Computed values

CdP2 (space group Pna21) | DFT (PBE) | formation energy from the elements: -0.16 eV per atom
MnNb4N5 (space group R-3m) | r2SCAN meta-GGA | formation energy from the elements: -1.18 eV per atom
BaHgSn (space group P-6m2) | r2SCAN meta-GGA | formation energy from the elements: -0.67 eV per atom
ScHfAsS2 (space group Fddd) | HSE06 hybrid DFT | formation energy from the elements: -1.58 eV per atom
RhTaO4 (space group I41md) | DFT (PBE) | formation energy from the elements: -1.93 eV per atom
Ti5MoCu2 (space group I4/mmm) | DFT (PBE) | formation energy from the elements: -0.07 eV per atom
ordered Sn0.5Si0.5O2 (space group I41md) | DFT (PBEsol) | formation energy from the elements: -2.17 eV per atom
Ti2SiO6 (space group Fdd2) | r2SCAN meta-GGA | formation energy from the elements: -3.09 eV per atom
YAcNi2O5 (space group P4/mmm) | r²SCAN+U+rVV10 | formation energy from the elements: -2.59 eV per atom
UTeO5 (space group Imma) | r²SCAN+rVV10 | formation energy from the elements: -2.24 eV per atom; vs experiment: UTeO5 (phase not stated): formation enthalpy = -1605.4 kJ/mol, or -2.377 eV/atom (298 K)
TaVN2 (space group Pmm2) | PBE+rVV10L | formation energy from the elements: -1.21 eV per atom
NbOBr2 (space group C2/m) | r²SCAN+D4 | formation energy from the elements: -1.79 eV per atom
PbDy2Si2S8 (space group C2/c) | r2SCAN meta-GGA | formation energy from the elements: -1.40 eV per atom
TiGe2SiO8 (space group C2) | r²SCAN+rVV10 | formation energy from the elements: -2.43 eV per atom
Al2N3H3 (space group Imm2) | HSE06 hybrid DFT | formation energy from the elements: -0.83 eV per atom
LiNiAl (space group Fdd2) | r2SCAN meta-GGA | formation energy from the elements: -0.25 eV per atom